Computed values

Crystal  System  Theory  Remark  Result  experiment
6H-SiC(0001)/YH2 interface  -  r2SCAN with HSE06 band edges  this method failed its lab check  Schottky barrier height for electrons 0.76 eV; Schottky barrier height for holes 2.15 eV  -
MoSe2 monolayer channel with an a-Be0.9Ba0.1O0.86N0.1 dielectric  -  r2SCAN with hybrid band edges  a learned potential made the glass; this method failed its lab check  barrier height for electrons going from the semiconductor to the insulator 3.432 eV; barrier height for holes going from the semiconductor to the insulator 1.429 eV  -
NiTe2 contact to GeS monolayer  -  r2SCAN+rVV10 with HSE06 band edges  this method failed a lab check: a barrier's change between two contacts, against spectra  Schottky barrier height for electrons 1.34 eV; Schottky barrier height for holes 1.05 eV  -
CdS(000-1)/YIn3 interface  -  r2SCAN with HSE06 band edges  this method failed its lab check  Schottky barrier height for electrons 0.35 eV; Schottky barrier height for holes 1.81 eV  -
CdS(0001)/Sm interface  -  r2SCAN with HSE06 band edges  this method failed a lab check: a barrier's change between two contacts on one III–V crystal; this method failed a lab check: a barrier's change between two nitrides or other such compounds on Si or Ge; 4f levels left out  Schottky barrier height for electrons -0.168 eV; Schottky barrier height for holes 2.33 eV  -
F as an interstitial at the interface of TiSi(101) on Si(001)  1.69×10¹⁴ per cm²  HSE06  another sort of site lies lower; an idealized interface; the same calculation in r2SCAN failed its lab check  Schottky barrier height for electrons 0.62 eV; Φ_Bp 0.54 eV  -
P63/mmc Cd(0001) on Fm-3m Na2O(111)  -  r2SCAN+rVV10 with HSE06 band edges  this method failed a lab check: a barrier's change between two metals on one substrate  Schottky barrier height for electrons 1.58 eV; Schottky barrier height for holes 2.01 eV  -
Ti6O(0001) on top of CuBS2(103)  -  r2SCAN+rVV10 with HSE06 band edges  this method failed a lab check: a barrier's change between two metals on one substrate  Schottky barrier height for electrons 1.45 eV; Schottky barrier height for holes 1.28 eV  -
Nb6C5(021) on top of LiF(100)  -  r2SCAN+rVV10 with HSE06 band edges  this method failed a lab check: a barrier's change between two metals on one substrate  Schottky barrier height for electrons 4.78 eV; Schottky barrier height for holes 7.07 eV  -
Fm-3m Cu(111) on P63/m Si3N4(0001)  -  r2SCAN+rVV10 with HSE06 band edges  this method failed a lab check: a barrier's change between two metals on one substrate  Schottky barrier height for electrons 4.22 eV; Schottky barrier height for holes 1.57 eV  -
β-Ga2O3(100)/MoB interface  -  r2SCAN with HSE06 band edges  this method failed its lab check  Schottky barrier height for electrons 0.23 eV; Schottky barrier height for holes 3.96 eV  -
NiSb2(101) on top of hexagonal CdS(10-10)  -  r2SCAN+rVV10 with HSE06 band edges  this method failed a lab check: a barrier's change between two metals on one substrate  Schottky barrier height for electrons 0.426 eV; Schottky barrier height for holes 1.76 eV  -
Ti4O5(100) on top of tetragonal PbTiO3(100)  -  r2SCAN+rVV10 with HSE06 band edges  this method failed a lab check: a barrier's change between two metals on one substrate  Schottky barrier height for electrons 0.194 eV; Schottky barrier height for holes 2.66 eV  -
Ge7Sn channel with an a-AlTaO4 dielectric  -  r2SCAN with hybrid band edges  a learned potential made the glass; this method failed its lab check  barrier height for electrons going from the semiconductor to the insulator 2.465 eV; barrier height for holes going from the semiconductor to the insulator 3.878 eV  -
Pt(001) deposited on α-cristobalite-type SiO2(001)  -  r2SCAN+rVV10 with HSE06 band edges  -  Schottky barrier height for electrons 4.11 eV  Pt on SiO2 (amorphous): Schottky barrier for electrons 4.3 eV (film, internal photoemission)
V(110) deposited on MgO(110)  -  r2SCAN+rVV10 with HSE06 band edges  -  Schottky barrier height for electrons 2.28 eV  -
c-BN(001)/Hf2Ni interface  -  r2SCAN with HSE06 band edges  this method failed its lab check  Schottky barrier height for electrons 3.37 eV; Schottky barrier height for holes 2.41 eV  -
HfSi2 on Si(001), with segregated Sb  -  r2SCAN with HSE06 band edges  this method failed its lab check  Schottky barrier height for electrons 0.21 eV; Schottky barrier height for holes 0.91 eV  -
V(110) deposited on MgF2(100)  -  r2SCAN+rVV10 with HSE06 band edges  -  Schottky barrier height for electrons 2.56 eV  -
V2C(010) on top of InGaSb2(100) [zincblende (110)]  -  r2SCAN+rVV10 with HSE06 band edges  this method failed a lab check: a barrier's change between two metals on one substrate  Schottky barrier height for electrons -0.0811 eV; Schottky barrier height for holes 0.194 eV  -
Fm-3m Th(110) on P4/nmm LaCuOSe(100)  -  r2SCAN+rVV10 with HSE06 band edges  this method failed a lab check: a barrier's change between two metals on one substrate  Schottky barrier height for electrons 1.05 eV; Schottky barrier height for holes 1.58 eV  -
Fm-3m Al(100) on P-4m2 InGaAs2(112) [zincblende (110)]  -  r2SCAN+rVV10 with HSE06 band edges  this method failed a lab check: a barrier's change between two metals on one substrate  Schottky barrier height for electrons -0.10 eV; Schottky barrier height for holes 0.66 eV  -
Pm-3m HoRh(110) on Fd-3m Mg2GeO4(110)  -  r2SCAN+rVV10 with HSE06 band edges  this method failed a lab check: a barrier's change between two metals on one substrate; 4f levels left out  Schottky barrier height for electrons 0.88 eV; Schottky barrier height for holes 4.37 eV  -
AlGaN2(10-10)/Y interface  -  r2SCAN with HSE06 band edges  this method failed its lab check  Schottky barrier height for electrons 1.16 eV; Schottky barrier height for holes 3.02 eV  -